Computed values

## orthorhombic ThTeS [Pnma]
HSE06 results
calculated smallest direct gap: 0.71 eV
calculated E_g (with SOC): 0.46 eV
calculated E_g^dir (with SOC): 0.46 eV

## triclinic GeSe3S [P1], NM calculation
r2SCAN+rVV10 results
volumetric mass density: 4.29 g/cm3
E_coh: 3.23 eV atom⁻¹

## Cs3AgPd2F9 [P-3m1]
r2SCAN results
shortest Pd–F distance: 2.12 angstrom
shortest Ag–F distance: 2.30 angstrom
shortest Cs–F distance: 3.09 angstrom

## CsSrSbCl6 [P312]
HSE06 results
calculated smallest direct gap: 4.40 eV
calculated E_g (with SOC): 4.09 eV
calculated E_g^dir (with SOC): 4.11 eV

## Y2GaSi2 [Immm]
r2SCAN results
average net Bader charge per Y atom: 1.56 e
average net Bader charge per Ga atom: -0.50 e
average net Bader charge per Si atom: -1.31 e

## orthorhombic Y2Au5Al3 [Cmc2_1]
r2SCAN results
Y 4d orbital occupancy per atom: 2.2
occupied Y 4d band center relative to the Fermi level: -2.78 eV
Au 5d orbital occupancy per atom: 9.6
occupied Au 5d band center relative to the Fermi level: -5.23 eV
Al 3p orbital occupancy per atom: 2.5
occupied Al 3p band center relative to the Fermi level: -3.40 eV

## monoclinic MnPt2Cu6 [C2/m]
PBEsol+DMFT results
remark: not the ground state
long-time d-shell moment in the paramagnet (maximum over sites): 3.630 μB
largest unscreened (instantaneous) d-shell local moment: 3.768 μB

## tetragonal double perovskite barium holmium tantalate, evaluated at temperature T = 300 K
r2SCAN results
frequency at which the normalised accumulated lattice thermal conductivity reaches 50%: 116 cm^-1
frequency at which the normalised accumulated lattice thermal conductivity reaches 90%: 334 cm^-1

## monoclinic Mo3Al2Si4 [C2]
r2SCAN results
imaginary part of the interband dielectric function at 3 eV: 18
imaginary part of the interband dielectric function at 5 eV: 20

## tetragonal Sn5SbSe4 [I4/m]
r2SCAN+rVV10 results
unscreened free-electron (Drude) plasma energy: 3.24 eV
smallest eigenvalue of the unscreened plasma frequency tensor: 2.98 eV
lowest plasmon energy ħω_pl: 15.50 eV
solar absorptivity of the opaque material: 39 %
visible light transmittance of a 10 nm film: 10 %
bandwidth of hyperbolic dispersion: 0.00 eV

## cubic trimagnesium diphosphide, magnesium vacancy (V(Mg))
HSE06 results
remark: further charges may be stable
trap level E_t − E_v (+4/+2): 0.53 eV
trap depth E_c − E_t (+4/+2): 1.71 eV
trap level E_t − E_v (+2/-1): 0.61 eV
trap depth E_c − E_t (+2/-1): 1.63 eV
trap level E_t − E_v (-1/-2): 0.82 eV
trap depth E_c − E_t (-1/-2): 1.42 eV

## tetragonal ordered Cd0.8Hg0.2O [I4/m]
N12 results
density of states within about 0.2 eV of the Fermi energy: 0.170 states/eV per atom